According to phonons at Γ and the response to a field (r²SCAN+rVV10), pyrite-type CdSe2 (Pa-3) (temperature: 600, carriers: electrons, doping: 19) has a DC dielectric constant specified in the AMSET settings of 15.5 and an effective PO phonon energy ħω_PO of 18 meV.
At the phonons at Γ and the response to a field (r²SCAN) level, orthorhombic Ga2Se5 (Pnn2) (temperature: 900, bands: hse06, carriers: holes, doping: 19) shows a DC dielectric constant specified in the AMSET settings of 11.5 and an effective PO phonon energy ħω_PO of 24 meV.
According to phonons at Γ and the response to a field (r²SCAN), Ta2Ni3S8 (Pbam) has a DC dielectric constant specified in the AMSET settings of 14.1 and an effective PO phonon energy ħω_PO of 24 meV.
According to phonons at Γ and the response to a field (r²SCAN+rVV10), orthorhombic LaRhSe3 (Pnma) (temperature: 600, carriers: electrons, doping: 19) has a DC dielectric constant specified in the AMSET settings of 27.1 and an effective PO phonon energy ħω_PO of 17 meV.
According to phonons at Γ and the response to a field (r²SCAN+rVV10), Ag2In2Te3Se (C2) has a DC dielectric constant specified in the AMSET settings of 12.1 and an effective PO phonon energy ħω_PO of 20 meV.